Computed values

formula & symmetry & functional & calculated E$_{g}$^dir [eV] \\
\hline
CsMgMoF6 & Imma & hybrid DFT (HSE06) & 4.16 \\